| Crystal | Symmetry | Theory | Result |
|---|---|---|---|
| ScIn<sub>3</sub>B<sub>2</sub>N<sub>6</sub> | #8 | PET-OMat-S (machine-learned potential) | volume of the unit cell 290.1 Å³; number of formula units Z 2 |
| SrSn<sub>2</sub>S<sub>3</sub> | #12 | r2SCAN | volume of the unit cell (Z = 2) 309.6 Å³ |
| C<sub>12</sub>H<sub>8</sub>Cl<sub>4</sub>N<sub>2</sub> | #15 | r2SCAN+rVV10 | volume of the unit cell 1186 Å³; number of formula units Z 4; volume per atom 11.40 Å³ |
| MnFe(PO<sub>4</sub>)<sub>2</sub> | #26 | r2SCAN+U | volume of the unit cell (24 atoms) 273.8 Å³ |
| Ag2CO3 | P21/m | r2SCAN | volume of the unit cell 150.1 Å³; number of atoms in the cell 12 |
| MoSi2-type Ti<sub>2</sub>Zn | - | SCAN | volume of the unit cell 95.37 Å³; number of formula units Z 2; volume per atom 15.89 Å³ |
| HgCd3STe3 | R3m | PBEsol | volume of the unit cell (hexagonal axes, 24 atoms) 763.9 Å³ |
| ScSi<sub>2</sub>NbO<sub>8</sub> | #119 | MACE-MPA-0+D3(BJ) (machine-learned potential) | volume of the unit cell 255.8 Å³; number of formula units Z 2 |
| Mg<sub>4</sub>ZnIn<sub>7</sub> | #164 | r2SCAN | volume of the unit cell (Z = 1) 278.5 Å³ |
| Mn2Co5Ir9 | P-6m2 | r2SCAN | volume of the unit cell (16 atoms) 211.4 Å³ |
| Mg3La | Fm-3m | vdW-DF-cx | volume of the unit cell (16 atoms) 415.2 Å³ |
| YSc<sub>4</sub>N<sub>5</sub> | #139 | PBEsol | volume of the unit cell 236.9 Å³; number of formula units Z 2; volume per atom 11.84 Å³ |